DFT results

Compound  Symmetry  Case  Method  Remark  Result
Bi(AsF6)F2  P21/m, No. 11  -  r²SCAN+rVV10  -  magnitude of the As quadrupole coupling constant 37.7 MHz; highest nuclear quadrupole resonance frequency of arsenic 19.8 MHz
Mg2SnGeP4  I-4, No. 82  -  r²SCAN  -  per-axis u_rms of Sn at T = 0 K 3.8 pm; per-axis u_rms of Sn at T = 300 K 9.1 pm
Ti2ZnGa  I4/mmm, No. 139  in the Ti2ZnSn lattice  r²SCAN  -  DOS within ~0.2 eV of E_F 0.945 states/eV per atom; Fermi-surface average of v_F 3.368 10⁵ m/s; free-carrier plasma energy averaged over all directions 4.263 eV; ω_p (basal plane) 4.487 eV; intraband plasma energy for polarisation parallel to the c axis 3.775 eV; ρ_0λ averaged over transport directions 10.22 10⁻¹⁶ Ω m²
UCoSn5  P4/mmm, No. 123  -  HSE  doubtful: it includes the strain energy of another functional's geometry  ΔE_f -0.11 eV/atom